First-principles data

r2SCAN predicts that uranyl dichloride (UO₂Cl₂) (Pnma, No. 62) (at 300 kelvin) has a median speed (heat carriers along the worst direction) of 1.3 km/s and a median lifetime (heat carriers along the worst direction) of 7.9 ps. r²SCAN+rVV10 gives cubic In₂O₃ (110) with an orthorhombic NiB (010) overlayer (remark: this method failed a lab check: work of separation) a work of separation of 1.35 J/m². SevenNet-l3i5 (machine-learned potential) gives SnAu₂Sb (P4/mmm, No. 123) a bulk modulus of 75 GPa. r²SCAN+rVV10 predicts that a-Hf₀.₇La₀.₂₃Al₀.₀₇O₀.₈₆₈N₀.₆₅₅ (remark: a learned potential made the glass) has a density of 8.55 g/cm³. SevenNet-l3i5+D3(BJ) (machine-learned potential) predicts that InLuBa₂O₅ (Cm, No. 8) has a bulk modulus of 75 GPa. r²SCAN with HSE06 band edges predicts that an indium vacancy (V_In) in InIrZrMg (F-43m, No. 216) has a transition level above valence band (0/-1) of 0.01 eV, a transition level below conduction band (0/-1) of 1.10 eV, a transition level above valence band (-1/-2) of 0.03 eV, a transition level below conduction band (-1/-2) of 1.07 eV, a transition level above valence band (-2/-3) of 0.07 eV and a transition level below conduction band (-2/-3) of 1.04 eV. r2SCAN gives AuLaBaSi₃ (Fmmm, No. 69) a states at the Fermi level per eV per atom of its element (Ba 5d) of 0.91, a states at the Fermi level per eV per atom of its element (La 5d) of 0.99, a states at the Fermi level per eV per atom of its element (La 4f) of 0.097, a states at the Fermi level per eV per atom of its element (Au 5d) of 0.067 and a states at the Fermi level per eV per atom of its element (Si 3p) of 0.23. r²SCAN+rVV10 predicts that Ba₂SiSe₄ (Pnma, No. 62) has a volume of 29.5 Å³/atom. r2SCAN gives Ca2MnRh3Ge4 (P-4m2) a log moment slope with log volume of 0.64 and a hydrostatic bulk modulus of 108 GPa. r2SCAN gives CmZnSbO (P4/nmm, No. 129) a mean Bader basin volume (Cm) of 19.2 Å³, a mean Bader basin volume (Zn) of 15.5 Å³, a mean Bader basin volume (Sb) of 33.5 Å³ and a mean Bader basin volume (O) of 12.8 Å³. r2SCAN predicts that InB₃O₆ (Ibam, No. 72) has an electrons per atom (filled shells, In 5s) of 0.6, a band centre from the valence band top (filled shells, In 5s) of -5.81 eV, an electrons per atom (filled shells, In 5p) of 0.7, a band centre from the valence band top (filled shells, In 5p) of -4.23 eV, an electrons per atom (filled shells, B 2p) of 1.1 and a band centre from the valence band top (filled shells, B 2p) of -5.77 eV. r²SCAN+rVV10 predicts that Y₆SiP₂Te₃ (C2/m, No. 12) has a field gradient Vzz (Si) of 0.27 ×10²¹ V/m², a field gradient's asymmetry (Si) of 0.52, a field gradient Vzz (P) of -0.30 ×10²¹ V/m² and a field gradient's asymmetry (P) of 0.96.